Zn6Se5O in P31m was studied in r²SCAN, where its unit cell volume equals 245.9 Å³ and its number of formula units Z equals 1.